* columbite CuNb2O6: r2SCAN+U (remark: without scattering by spins) lattice thermal conductivity along a at 300 K by the Boltzmann equation in r2SCAN+U 3.35 W/(m K), lattice thermal conductivity along b at 300 K by the Boltzmann equation in r2SCAN+U 5.11 W/(m K), lattice thermal conductivity along c at 300 K by the Boltzmann equation in r2SCAN+U 4.96 W/(m K), lattice thermal conductivity in its best direction at 300 K by the Boltzmann equation in r2SCAN+U 5.11 W/(m K), mean lattice thermal conductivity with one isotope of each element at 300 K by the Boltzmann equation in r2SCAN+U 4.51 W/(m K)